Calculated properties

We ran r2SCAN+rVV10 on Cs2La2HfS6 (C2/m) and found that its effective mass of holes in the b direction is 1.6 mₑ, its valence-band hole effective mass at an angle of 6° to a is 1.7 mₑ and its hole effective mass at 6° from the normal to the ab plane is 11 mₑ. We ran DFT (r2SCAN) on Sc3Zr2Fe2 (C2/m) and found that its Sc 3d partial density of states at the Fermi level per eV per Sc atom is 0.77, its Zr 4d partial density of states at the Fermi level per eV per Zr atom is 1.01 and its Fe 3d partial density of states at the Fermi level per eV per Fe atom is 0.39. When Y6BiSb2Se3 (C2/m) is calculated with r2SCAN+rVV10, the resistivity–mean free path product along the worst axis is 23.0 ×10⁻¹⁶ Ω m². When the random-alloy phase of GaxIn1−xSb (x = 0.622) (F-43m) is calculated with r2SCAN+rVV10, the mixing enthalpy ΔH_mix is 13.3 meV atom⁻¹, the interaction parameter Ω is 0.114 eV per shared site, the crystal density is 5.64 g/cc and the (V − V_Vegard)/V_Vegard is 0.0 %. When a neutral Rh monovacancy (V_Rh) in Sr3YRhO6 (strontium yttrium rhodium oxide) (R-3c) (Rh-rich) is calculated with DFT (r2SCAN), the unrelaxed defect formation energy is 7.14 eV. We ran DFT (r2SCAN) on Co3Ir2 intermetallic (R-3m) and found that its Co-projected spin moment magnitude from a calculation with spin-orbit coupling is 2.08 Bohr magnetons, its Ir-projected spin moment magnitude from a calculation with spin-orbit coupling is 0.48 Bohr magnetons and its total spin magnetization with SOC is 6.85 μB per formula unit. We ran DFT (r2SCAN) on B3 AlP and found that its upper limit of the phonon spectrum is 500 cm^-1, its highest Γ-point LO phonon wavenumber is 500 cm^-1, its phonon band centre is 308 cm^-1, its Debye temperature θ_D from the average phonon frequency is 592 K, its largest gap in the phonon spectrum is 0 cm^-1 and its zero-point energy is 57.4 meV atom⁻¹. As measured, it has a zone-centre LO phonon of 15 THz, or 500 cm⁻¹ (cubic) and a Debye temperature of 687 K (300 K). When Ti4Au3Al2 intermetallic (C2/m) is calculated with DFT (r2SCAN), the titanium 3d occupation number per atom is 2.9, the occupied Ti 3d band center relative to the Fermi level is -1.50 eV, the gold 5d occupation number per atom is 9.5, the occupied Au 5d band center relative to the Fermi level is -5.63 eV, the aluminum 3p occupation number per atom is 2.7 and the occupied Al 3p band center relative to the Fermi level is -3.42 eV. We ran DFT (r2SCAN) on LiSrPdF6 (C2) and found that its effective valence band density of states (300 K) is 1.8e+21 cm⁻³, its E(VB) − E(VB−1) in the spin channel of the valence-band maximum is 1.31 eV and its E_VBM − E_VBM(opposite spin) is 1.20 eV. We ran DFT (r2SCAN) on BaCaPd4Sn2 intermetallic (P-6m2) and found that its R at λ = 450 nm is 35 %, its R at λ = 550 nm is 45 %, its R at λ = 633 nm is 54 % and its R at λ = 650 nm is 58 %. When MnCu4Zn intermetallic (P4/mmm) is calculated with DFT (r2SCAN), the Mn 3d partial density of states at the Fermi level per eV per Mn atom is 0.31, the Cu 3d partial density of states at the Fermi level per eV per Cu atom is 0.069 and the Zn 3d partial density of states at the Fermi level per eV per Zn atom is 0.008. When Sr2ZrIrO6 (strontium zirconium iridium oxide) (Fm-3m) is calculated with DFT (r2SCAN), the unscreened Drude plasma energy is 2.17 eV, the position of the lowest plasmon resonance is 1.05 eV, the spectral width of the transmission window above the plasmon is 2.23 eV, the solar absorptance α_s (opaque) is 80 %, the daylight transmission at 10 nm thickness is 96 % and the average interband dielectric loss factor ε″ over the 800–2500 nm band is 0.20.